{"formula": "ScSi2NbO8", "sg": "I-4m2", "xc": "r2SCAN", "hole mass (harmonic mean over directions) [m_e]": 2.442, "shear modulus (Hill average) [GPa]": 113.5, "Young's modulus (Hill average) [GPa]": 292.8, "elastic constant C11 [GPa]": 423.2, "elastic constant C12 [GPa]": 77.16}